Simulation summary

DFT (LDA) gives Co5 Sc1 (P6/mmm) a magnetic moment of 6.07 μB/formula unit.
r2SCANh gives Ag2 Cd1 O4 Si1 (I-4) a total spin moment of 0.00 μB per formula unit.
DFT-r2SCAN predicts that As2 Co1 Mn2 Rh1 (Pm) has a net magnetic moment of 6.68 μB/formula unit.
DFT-r2SCAN predicts that Co1 Os1 Re3 (P2<sub>1</sub>/m) (remark: the magnetic order is undecided) has a magnetic moment of 0.74 μB/formula unit.